DFT results

crystal & functional & volume of the conventional unit cell [Å³] & number of formula units Z \\
\hline
L12-ordered Fe$_3$Pt & EAM (force field) & 47.73 & 1 \\